Computed values

crystal; symmetry; functional; result
Zr₂CN; P4/mmm; DFT-PBE; "conventional cell volume 50.16 Å³; number of atoms in the cell 4"
ruthenium iridium oxide RuIr₂O₇; Cc; r2SCAN+rVV10; volume of the conventional unit cell (Z = 4) 418.8 Å³
Sc₃Co₂Sn₄ intermetallic; C2/m; DFT-r2SCAN; "cell volume 367.6 Å³; number of formula units Z 2"
chromium manganese silicide CrMnSi₄; P4/mmm; DFT-r2SCAN; "conventional cell volume 69.48 Å³; number of atoms in the cell 6"